Simulation summary

Q: What does r²SCAN give for CoThBN in P4/nmm?
A: The mass per unit volume is 10.60 g cm⁻³, the energy relative to the most stable decomposition products is -21 meV per atom, the cohesive energy per atom is 6.48 eV per atom and the N(E_F) is 0.36 per eV per atom.

Task: estimate the GGA-PBE result for Al5C3N in P63/mmc.
Answer: mass per unit volume 3.02 g cm⁻³, energy relative to the most stable decomposition products 45 meV per atom and cohesive energy per atom 5.44 eV per atom
In experiments on Al5C3N (P63mc), the density is 3.039 g/cm³ (X-ray density, X-ray diffraction).

Q: What does r²SCAN give for Li3PtPb in P-6?
A: The mass per unit volume is 7.55 g cm⁻³, the energy relative to the most stable decomposition products is 219 meV per atom, the cohesive energy per atom is 2.92 eV per atom and the N(E_F) is 0.32 per eV per atom.

Task: estimate the GGA-PBE result for K2As2P in C2/m.
Answer: mass per unit volume 2.68 g cm⁻³, energy relative to the most stable decomposition products 83 meV per atom and cohesive energy per atom 2.59 eV per atom

Q: What does r²SCAN give for MoOsB4 in Pmma?
A: The mass per unit volume is 9.95 g cm⁻³, the cohesive energy per atom is 6.80 eV per atom and the N(E_F) is 0.168 per eV per atom.

Q: What does r2SCAN+rVV10 give for KBr4Cl in Cmcm?
A: The mass per unit volume is 3.00 g cm⁻³ and the cohesive energy per atom is 2.04 eV per atom.

Task: estimate the r2SCAN+rVV10 result for Al2MgGeAs4 in I-4.
Answer: mass per unit volume 3.98 g cm⁻³, energy relative to the most stable decomposition products 34 meV per atom and cohesive energy per atom 3.65 eV per atom

Q: What does r²SCAN give for LiGdCd2 in P4/mmm?
A: The mass per unit volume is 6.68 g cm⁻³, the energy relative to the most stable decomposition products is 99 meV per atom, the cohesive energy per atom is 2.15 eV per atom and the N(E_F) is 0.65 per eV per atom.